{"formula": "CsCl-type KH", "xc": "r²SCAN+rVV10", "unit-cell volume [Å³]": 37.14, "number of atoms in the cell": 2}
{"formula": "BaSiS₃", "sg": "P1̄", "xc": "r²SCAN", "unit cell volume (30 atoms) [Å³]": 820.8}
{"formula": "NaTiO(BO₃)", "sg": "Pnma", "xc": "r²SCAN", "unit-cell volume [Å³]": 303.8, "number of atoms in the cell": 28, "volume per atom [Å³]": 10.85}
{"formula": "NbCr3", "sg": "Immm", "xc": "GGA-PBEsol", "cell volume [Å³]": 102.4, "number of formula units Z": 2}
{"formula": "hafnium zirconium boride HfZr₃B₄", "sg": "Cm", "xc": "PET-OMAD-S (machine-learned potential)", "unit cell volume [Å³]": 208.5, "number of formula units Z": 2}
{"formula": "Al₄Sb₃N", "sg": "P4̄3m", "xc": "r²SCAN", "volume of the unit cell [Å³]": 184.6, "number of atoms in the cell": 8}
{"formula": "ZrMnSi", "sg": "Pnma", "xc": "GGA-PBEsol", "cell volume [Å³]": 180.6, "number of formula units Z": 4, "volume per atom [Å³]": 15.05}
{"formula": "cadmium mercury zinc sulfide CdHg₂Zn₂S₅", "sg": "R3m", "xc": "GGA-PBEsol", "unit cell volume (hexagonal axes, 30 atoms) [Å³]": 679.7}
{"formula": "CuPtSbS₃", "sg": "P2₁", "xc": "r²SCAN", "unit cell volume (Z = 2) [Å³]": 226.3, "volume per atom [Å³]": 18.86}
{"formula": "Cs₂BaGe₂Te₄", "sg": "C2/m", "xc": "MACE-MPA-0+D3(BJ) (machine-learned potential)", "cell volume V [Å³]": 694.2, "number of formula units Z": 2}
{"formula": "Ca₄SiGeO₈", "sg": "Cmmm", "xc": "rigid-ion Morse (force field)", "unit cell volume [Å³]": 317.9, "number of formula units Z": 2, "volume per atom [Å³]": 11.35}
{"formula": "NbRhPtCu", "sg": "I-4m2", "xc": "r²SCAN+SOC", "volume of the unit cell [Å³]": 115.7, "number of formula units Z": 2}
{"formula": "Fe₃Ni₂ intermetallic", "sg": "P4/mmm", "xc": "r²SCAN", "volume of the conventional unit cell [Å³]": 113.2, "number of atoms in the cell": 10}
{"formula": "calcium tungsten oxide Ca₃WO₆", "sg": "R3̄", "xc": "SevenNet-l3i5 (machine-learned potential)", "conventional cell volume (hexagonal axes) [Å³]": 865.2, "number of formula units Z": 6, "volume per atom [Å³]": 14.42}
{"formula": "neptunium niobium oxide NpNbO₆", "sg": "R3̄", "xc": "r²SCAN", "volume of the conventional unit cell (hexagonal axes) [Å³]": 354.0, "number of atoms in the cell": 24}
{"formula": "In₃Ga₂N₂As₃", "sg": "Cm", "xc": "GGA-PBEsol", "unit cell volume [Å³]": 403.4, "number of formula units Z": 2}
{"formula": "francium copper hydride FrCuH₄", "sg": "C2/m", "xc": "r²SCAN", "unit cell volume [Å³]": 462.5, "number of atoms in the cell": 24}
{"formula": "NaCaSb", "sg": "F-43m", "xc": "GGA-PBEsol", "unit-cell volume (12 atoms) [Å³]": 390.5, "volume per atom [Å³]": 32.54}
{"formula": "BeB₂S₄", "sg": "Pna2₁", "xc": "r²SCAN", "cell volume [Å³]": 395.4, "number of atoms in the cell": 28, "volume per atom [Å³]": 14.12}
{"formula": "zirconium vanadium boride ZrV₃B₄", "sg": "Pmm2", "xc": "GGA-PBEsol", "unit cell volume (8 atoms) [Å³]": 79.78}
{"formula": "Ni₂Ir intermetallic", "sg": "P6̄m2", "xc": "PET-OMat-S (machine-learned potential)", "cell volume V (Z = 2) [Å³]": 74.35, "volume per atom [Å³]": 12.39}
{"formula": "GaSeBr", "sg": "P2₁/m", "xc": "SevenNet-0+D3(BJ) (machine-learned potential)", "remark": "doubtful: it relaxed to a cell whose proportions differ from the given one's by over 8%", "unit-cell volume (Z = 2) [Å³]": 167.8}
{"formula": "UAsSe", "sg": "P4/nmm", "xc": "GGA-PBEsol", "volume of the unit cell [Å³]": 125.4, "number of atoms in the cell": 6, "volume per atom [Å³]": 20.90}
{"formula": "titanium tantalum nitride Ti₅TaN₆", "sg": "P3̄m1", "xc": "r²SCAN", "volume of the unit cell [Å³]": 116.2, "number of formula units Z": 1, "volume per atom [Å³]": 9.680}
{"formula": "CaCd₃ intermetallic", "sg": "Pnma", "xc": "r²SCAN", "unit-cell volume (Z = 4) [Å³]": 394.4}
{"formula": "WMn2Si", "sg": "Fm-3m", "xc": "GGA-PBEsol", "unit cell volume (16 atoms) [Å³]": 188.5}
{"formula": "Ca₂SiO₄", "sg": "P2₁/m", "xc": "r²SCAN", "cell volume V [Å³]": 182.8, "number of formula units Z": 2}
{"formula": "Al₆Ga₂P₇Sb", "sg": "Cm", "xc": "GGA-PBE", "volume of the conventional unit cell [Å³]": 700.0, "number of formula units Z": 2, "volume per atom [Å³]": 21.88}
{"formula": "SrYPt2Zn", "sg": "F222", "xc": "HSE", "unit cell volume (20 atoms) [Å³]": 463.8}
{"formula": "cubic Laves phase LaRh₂", "xc": "r²SCAN+D4", "cell volume [Å³]": 443.3, "number of formula units Z": 8}
{"formula": "Ca₅Mg₄In intermetallic", "sg": "P4/mmm", "xc": "r²SCAN", "unit cell volume [Å³]": 306.0, "number of atoms in the cell": 10}
{"formula": "zinc-blende BP", "sg": "F-43m", "xc": "WC", "cell volume (8 atoms) [Å³]": 92.80}